Calculated properties

Within DFT-r2SCAN, BaNbF6 in R-3m is found to have a gap slope with pressure of 3.8 meV/GPa, a calculated gap slope with log volume of -0.16 eV, a calculated least direct gap slope with log volume of -0.52 eV, a log moment slope with log volume of 0.03 and a hydrostatic bulk modulus of 41.7 GPa.
WV4Al in F-43m was studied in PBEsol+DMFT, where its largest lasting moment of a d shell in the paramagnet equals 0.285 μB, its largest instantaneous moment of a d shell equals 1.864 μB and its mass enhancement of the quasiparticles equals 1.236.
Within vdW-DF3-opt2, GeSi5 in I-4m2, no. 119 is found to have a calculated band gap of 0.5 eV.
CeTi2O6 in C2/c, no. 15 was studied in DFT-r2SCAN, where its electron density of states mass equals 35 m_e, its effective density of conduction states at 300 K equals 5.3e+21 per cm³, its distance to the next conduction band equals 0.00 eV, its hole mass equals 3.7 m_e, its hole density of states mass equals 5.8 m_e and its effective density of valence states at 300 K equals 3.5e+20 per cm³.
Within DFT-r2SCAN, AlP3 in R-3m is found to have an interband ε2 (0.5 eV) of 0.11, an interband ε2 (0.75 eV) of 0.16, an interband ε2 (1 eV) of 0.15, an interband ε2 (1.25 eV) of 1.6, an interband ε2 (1.5 eV) of 2.1 and an interband ε2 (2 eV) of 15.
As2Te2Se in R-3m, no. 166 was studied in r2SCAN+SOC (remark: The undoped crystal's own electrons and holes change the coefficient by 10 μV/K or more up to 10¹⁸ per cm³ at 600 K and up to 10¹⁹ at 900 K, and the second set's often at heavier doping and lower temperature too. Those values, of which some even have their sign reversed, hang on the gap, and on giving electrons and holes the same relaxation time. r2SCAN usually makes a gap too narrow. HSE06 gives these bands a gap of 0.61 eV), where its undoped carriers of each sign (300 K) equals 1.5e+15 per cm³, its undoped carriers of each sign (600 K) equals 4.8e+17 per cm³ and its undoped carriers of each sign (900 K) equals 5.6e+18 per cm³.
Within r2SCAN+DMFT at 600 K with a fixed double counting, ScZrFe4 in F-43m, no. 216 is found to have a magnetic ions' share of the states at the poorer edge of the gap by DMFT, taken as 0 if there is no gap or a wide band sets it of 0.00 % and a mean lasting moment of the Fe atoms by DMFT of 0.86 μB.
Within AM05, Ba4MnCuSi6 in Fmm2 (remark: not the ground state) is found to have a net moment of 0.3 μB/atom.